crystal	symmetry	system	method	net magnetization [μ_B/atom]
Ce2Ni5C3	P4/mbm	-	r²SCAN	0.17
orthorhombic Ga1 Gd3 S6	Cmc2₁	-	r²SCAN	0.00
Sr2LaRhO6	P21/c	-	r²SCAN	0.20
rhombohedral Al3 Sc1	R3̄m	-	r²SCAN	0.00
GaCrSe3	Pnma	-	r²SCAN	0.00
cubic Fe4 Hf1 Ta1	F4̄3m	-	r²SCAN	1.24
monoclinic Gd1 K3 O8 V2	P2₁/m	-	r²SCAN	0.50
SnVO3F	C2/m	-	r2SCAN+rVV10	0.00
Eu3HgO	Pm-3m	-	r2SCAN+rVV10	4.49
tetragonal Ga2 Ni1 Pt4 Sc1	P4/mmm	-	r²SCAN	0.05
hexagonal Al3 Fe1 Si2 Ti3	P6̄2m	-	r²SCAN	0.00
CoOF	P41212	spins 90° spiral	LDA	0.00